First-principles data

r2SCAN meta-GGA gives a lithium-for-copper substitution in rhombohedral TiNb₃Co₇Cu in R3m (site fraction 1/4) a density of states within about 0.4 eV of the Fermi level of 1.288 states/eV per atom.
r2SCAN+rVV10 shifted to the HSE06 gap gives CsNpTeSe in R3m a theoretical onset above band gap of 0.10 eV, an onset of direct absorption at 10 per μm of 2.37 eV and an efficiency of an ideal solar cell 0.5 μm thick by direct absorption of 24.7 %.
PET-MAD-S 1.6 (machine-learned potential) gives tetragonal NbTiPd₂Cu₂Al₂ in P4̄m2 a lowest optical phonon at the zone centre (negative if imaginary) of 20.59 cm⁻¹.
r2SCAN meta-GGA predicts that monoclinic Ba₂BiNbO₆ in C2/m has an electron effective mass of 0.53 electron masses.
r2SCAN meta-GGA predicts that orthorhombic PbBiO₂Br (lead bismuth oxybromide) in Cmcm has an energy above hull of 0.0 meV/atom, a cohesive energy of 3.76 eV/atom, a density of 8.39 g/cm³ and a formation energy with spin-orbit coupling of -1.194 eV/atom.
r2SCAN+rVV10 gives triclinic C₄H₁₀CaN₈O₆ in P1̄ a bulk modulus of 33 GPa.
HSE06 hybrid DFT predicts that AlB2-type BaGa2 in P6/mmm (remark: doubtful) has a mean Fermi velocity of 4.066 10⁵ m/s.
r2SCAN meta-GGA predicts that orthorhombic Sc₅Rh₆Au in Immm has a colour CIELAB (L*) of 74, a colour CIELAB (a*) of 2, a colour CIELAB (b*) of 6 and a colour CIELAB (C*) of 7.
r2SCAN meta-GGA gives orthorhombic SrScAsH₂ in Cmcm a mean phonon frequency (Sr) of 120 cm-1, a mean phonon frequency (Sc) of 212 cm-1, a mean phonon frequency (As) of 151 cm-1 and a mean phonon frequency (H) of 900 cm-1.
r2SCAN+rVV10 gives monoclinic MoMn₃As₃ in C2/m (remark: the magnetic order is undecided) a magnetic moment of 0.05 μB per atom.
HSE06 hybrid DFT predicts that orthorhombic K₃TaS₄ in Pnma has an electronic permittivity of 3.49, a refractive index of 1.87, a birefringence of 0.028, a reflectance below the gap of 0.091 and an electronic polarisability of 24.8 Å³ per formula unit.
DFT (PBEsol) gives rhombohedral CsRb₂Na₃P₂ in R3̄m a bulk modulus of 13 GPa.